DFT results

| Formula | Space group | System | Theory | Remark | Result |
|---|---|---|---|---|---|
| Rb<sub>5</sub>AuCl<sub>4</sub> | #139 | - | r2SCAN+rVV10 | - | theoretical direct gap E<sub>g</sub>^dir 3.10 eV; theoretical E<sub>gap</sub> with SO coupling 3.01 eV |
| Zr<sub>3</sub>Pd<sub>4</sub>Bi<sub>4</sub> | #121 | evaluated at temperature T = 600 K | r2SCAN | - | lattice thermal conductivity 3.0 W/m-K; monoisotopic lattice thermal conductivity 3.0 W/m-K; lattice thermal conductivity at a crystallite size of 100 nm 1.7 W/m-K; lattice contribution to the thermal diffusivity 1.8 mm²/s; isochoric volumetric heat capacity 1.69 MJ/(m³ K); heat-capacity-weighted anharmonic phonon linewidth as a percentage of frequency 1.6 |
| Ge<sub>2</sub>ON<sub>2</sub> | #36 | - | r2SCAN shifted to the HSE06 gap | - | photon energy hν at the 1 per micron onset of direct absorption 4.73 eV; theoretical absorption onset relative to the band gap 0.62 eV; photon energy hν at the 10 per micron onset of direct absorption 5.40 eV; α<sub>direct</sub> at λ = 589 nm 0.00 per μm; ideal PCE at 0.5 μm absorber thickness (direct transitions only) 0.0 % |
| P-4m2 Si3Ge(112) [diamond structure (110)] on P-62m NaO(10-10) | - | - | r2SCAN+rVV10 | - | work of separation 2.29 J m⁻²; smallest cross-interface atomic separation 1.64 Å; interface dipole barrier 2.82 eV |
| CaBiF5 | P21/c | - | r2SCAN | - | E<sub>form</sub> -3.3 eV atom⁻¹ |
| InGaThBr<sub>6</sub> | #163 | - | HSE06 | - | theoretical bandgap energy 3.5 eV |
| Cs3Bi2 | C2/c | - | r2SCAN+rVV10 | without LO-TO splitting | highest Γ-point phonon frequency 128 cm^-1 |
| a-Ge<sub>50</sub>Sb<sub>20</sub>S<sub>30</sub> | - | - | r2SCAN+rVV10 | a learned potential made the glass; its conductivities tend to be high | minimum thermal conductivity at 300 K (Cahill-Pohl model) 0.46 W/m-K; high-temperature amorphous limit of thermal conductivity (Cahill–Pohl) 0.48 W/m-K; speed of sound (longitudinal) 3.47 km/s; transverse sound velocity 1.95 km/s |